Simulation summary

MoOF4 (P21/c) by r2SCAN+rVV10 → volume of the conventional unit cell (48 atoms) 673.9 Å³
rock-salt germanium telluride by PBE+SOC → cell volume (Z = 4) 220.7 Å³
Zn7Mo16TcO56 (P1) by r2SCAN → cell volume V (Z = 1) 1454 Å³, volume per atom 18.18 Å³
rock-salt tin monophosphide (Fm-3m, No. 225) by PBE → unit cell volume (Z = 4) 174.1 Å³